Simulation summary

compound & symmetry & method & remark & ΔE$_{mix}$ vs. P$\bar{6}$2m TaC and P$\bar{6}$2m NbC [meV atom⁻¹] \\
\hline
TaNb$_2$C$_3$ & P$\bar{6}$2c & PET-OMAD-S (machine-learned potential) & doubtful: the cell and its end members may not have kept one structure & -11.46 \\